Computed values

formula  symmetry  system  functional  result  experiment
Al₅P₃S₃  Pmm2, orthorhombic  -  r2SCAN meta-GGA  S_vib at 50 K 14 J/(mol K); S_vib at 100 K 58 J/(mol K); S_vib at 200 K 156 J/(mol K); S_vib at 298 K 240 J/(mol K); S_vib at 600 K 412 J/(mol K); S_vib at 1000 K 548 J/(mol K)  -
Ga₃P₂Sb  Imm2, orthorhombic  -  DFT (PBEsol)  lowest zone-center optical phonon frequency (negative if imaginary) 65.05 1/cm; average linear CTE at 300 K 5.657 ppm/K; mode-averaged Grüneisen parameter at T = 300 K 0.727; isobaric heat capacity C_p at T = 300 K 136.02 J/(mol K); entropy at 298.15 K 183.36 J/(mol K)  -
GaAlAsN  P3m1, trigonal  -  PET-OMAD-S (machine-learned potential)  lowest zone-center optical phonon frequency (negative if imaginary) 79.26 1/cm; average linear CTE at 300 K 4.208 ppm/K; linear thermal expansion coefficient perpendicular to the c axis at 300 K 1.153 ppm/K; linear thermal expansion coefficient parallel to the c axis at 300 K 10.32 ppm/K; mode-averaged Grüneisen parameter at T = 300 K 0.549; isobaric heat capacity C_p at T = 300 K 83.92 J/(mol K)  -
TlPbCo₂Br₈  R3̄, rhombohedral  -  r2SCAN+U+rVV10  hull distance 120 meV atom⁻¹; N(E_F) 0.66 per eV per atom; Sommerfeld parameter γ from the bare DOS at E_F 18.6 mJ/(mol K²); ρ 5.25 g/cc; energy of formation including the spin-orbit interaction -0.627 eV per atom  -
La₄Mg₃Fe₂  P2/m, monoclinic  -  r2SCAN meta-GGA  hull distance 123 meV atom⁻¹; cohesive energy 3.32 eV per atom; N(E_F) 0.82 per eV per atom; Sommerfeld parameter γ from the bare DOS at E_F 17.37 mJ/(mol K²); ρ 4.89 g/cc  -
PuRh₂Si₂  I4/mmm, tetragonal  -  r2SCAN meta-GGA  hull distance 0.0 meV atom⁻¹; cohesive energy 5.74 eV per atom; N(E_F) 0.52 per eV per atom; Sommerfeld parameter γ from the bare DOS at E_F 6.10 mJ/(mol K²); ρ 10.14 g/cc; energy of formation including the spin-orbit interaction -1.046 eV per atom  -
Ti₂Zn₃  I4/mmm, tetragonal  -  r2SCAN meta-GGA  hull distance 34 meV atom⁻¹; cohesive energy 3.00 eV per atom; N(E_F) 0.37 per eV per atom; Sommerfeld parameter γ from the bare DOS at E_F 4.35 mJ/(mol K²); ρ 6.45 g/cc  -
Cu₂MoO₄  P1̄, triclinic  temperature: 300  PET-MAD, anharmonic (SCPH), at 300 K, on a structure that the potential relaxed and DFT didn't  V(300 K) from SCPH with an ML potential 12.50 A^3/atom; lattice vibrational entropy at T = 300 K (SCPH, ML force field) 169.4 J/(mol K)  -
YGe2  Cmmm  -  r2SCAN meta-GGA  C_V at 50 K 28.5 J/(mol K); C_V at 100 K 54.3 J/(mol K); C_V at 200 K 68.4 J/(mol K); C_V at 298 K 71.7 J/(mol K); C_V at 600 K 74.1 J/(mol K); C_V at 1000 K 74.7 J/(mol K)  -
bcc terbium metal (Tb)  -  -  r2SCAN meta-GGA  N(E_F) 2.19 per eV per atom; Sommerfeld parameter γ from the bare DOS at E_F 5.17 mJ/(mol K²); ρ 8.13 g/cc  density = 7.82 g/cm³ (β, body-centered cubic, 1562 K); Tb (P63/mmc): Sommerfeld coefficient = 4.1 mJ/(mol K²)
NiPd₃As₈  R3̄, rhombohedral  -  r2SCAN meta-GGA  hull distance 12 meV atom⁻¹; cohesive energy 3.64 eV per atom; N(E_F) 0.17 per eV per atom; Sommerfeld parameter γ from the bare DOS at E_F 4.8 mJ/(mol K²); ρ 7.66 g/cc  -
Rh7Zn  Fm-3m  -  r2SCAN meta-GGA  hull distance 15 meV atom⁻¹; cohesive energy 5.04 eV per atom; N(E_F) 1.02 per eV per atom; Sommerfeld parameter γ from the bare DOS at E_F 19.28 mJ/(mol K²); ρ 11.94 g/cc  -
TaNbNi  Ima2, orthorhombic  -  r2SCAN meta-GGA  hull distance 3 meV atom⁻¹; cohesive energy 6.56 eV per atom; N(E_F) 1.02 per eV per atom; Sommerfeld parameter γ from the bare DOS at E_F 7.23 mJ/(mol K²); ρ 11.86 g/cc; energy of formation including the spin-orbit interaction -0.214 eV per atom  -
TiRu2Si  Fm-3m  -  PET-OMAD-S (machine-learned potential)  lowest zone-center optical phonon frequency (negative if imaginary) 255.9 1/cm; average linear CTE at 300 K 6.957 ppm/K; mode-averaged Grüneisen parameter at T = 300 K 1.800; isobaric heat capacity C_p at T = 300 K 89.32 J/(mol K); entropy at 298.15 K 93.12 J/(mol K)  -
HgGe₃Si₄As₂  C2, monoclinic  -  self-consistent phonons (a learned potential corrected by r2SCAN+rVV10, on DFT's structure as the potential relaxed it when warm)  lattice vibrational entropy at T = 300 K (SCPH, ML force field corrected to r2SCAN) 293 J/(mol K); vibrational contribution to the free energy at 300 K by SCPH with an interatomic potential corrected to the r2SCAN level -3.7 meV atom⁻¹; volume at 300 K from SCPH with an r2SCAN-corrected machine-learned potential 22.26 A^3/atom; σ^A (300 K, SCPH, r²SCAN+rVV10-corrected ML potential) 0.18  -
MoPt₂SiGe₂  Pmc2₁, orthorhombic  -  PBEsol+DMFT  γ 3.540 mJ/(mol K²)  -